amorphous SiB₀.₉₂₅C₀.₅₇₅ (mass density 2.239 g cm⁻³) / r2SCAN+rVV10 (remark: a learned potential made the glass) / Young modulus 161.281 GPa / average distance between bonded atoms 1.945 Å / formation energy per atom (E_form) 0.349 eV/atom / hydrostatic pressure P -6.141 GPa
amorphous B₀.₅₈₂C₀.₄₁₈:H (33 at.% H, mass density 1.824 g cm⁻³) / r2SCAN+rVV10 (remark: a learned potential made the glass) / Young modulus 150.533 GPa / mean coordination 4.497 / average distance between bonded atoms 1.674 Å / formation energy per atom (E_form) 0.143 eV/atom / hydrostatic pressure P 2.065 GPa
CrCoP in Pnma / r2SCAN meta-GGA / Young modulus 281 GPa
amorphous Si65C35 at 2.611 g/cm³ / r2SCAN+rVV10 (remark: a learned potential made the glass) / Young modulus 198 GPa / average distance between bonded atoms 2.056 Å / formation energy per atom (E_form) 0.231 eV/atom / hydrostatic pressure P -4.9 GPa